First-principles data

HSE06 gives triclinic MnTl2KCl6 (space group No. 2) a max. abs. magnetic moment per Mn atom (within atomic spheres) of 3.72 μB.

r²SCAN + spin-orbit coupling gives electron carriers in tetragonal SiSe2 (space group No. 140) a Seebeck coefficient at 300 K and a carrier concentration of 1e+18 cm⁻³ of -424 μV K⁻¹, a Seebeck coefficient at 300 K and a carrier concentration of 1e+19 cm⁻³ of -231 μV K⁻¹, a Seebeck coefficient at 300 K and a carrier concentration of 1e+20 cm⁻³ of -79 μV K⁻¹ and a Seebeck coefficient at 300 K and a carrier concentration of 1e+21 cm⁻³ of -60 μV K⁻¹.